| Crystal | Symmetry | Theory | Permittivity at 633 nm (ε1) | Permittivity at 633 nm (ε2) |
|---|---|---|---|---|
| Sn3AuSe2 | I4/mmm | r2SCAN+rVV10 | -8.0 | 30 |
| MgTi2Pd9 | P4/mmm | r2SCAN meta-GGA | -6.3 | 45 |
| Sc4O5 | I4/m | r2SCAN meta-GGA | -3.2 | 2.0 |
| AlPt5 | Cmmm | r2SCAN meta-GGA | -8.9 | 30 |
| ZnAuLaGe2 | I-4m2 | r2SCAN meta-GGA | 2.6 | 21 |
| PtPdNi | Cmcm | r2SCAN meta-GGA | -15 | 23 |
| Sn6Fe6Tm | P6/mmm | r2SCAN meta-GGA | 5.5 | 24 |
| CuHf2Si4 | Cmcm | r2SCAN meta-GGA | 5.1 | 24 |
| La2GeS | R-3m | r2SCAN+rVV10 | 3.8 | 8.1 |
| TiTaCu2Si4 | P4mm | r2SCAN meta-GGA | 4.4 | 31 |
| Al2Sr3Si4 | C2/m | r2SCAN meta-GGA | 3.1 | 6.1 |
| ordered ScPtGa1.5Al0.5 | Cm | r2SCAN meta-GGA | -0.84 | 22 |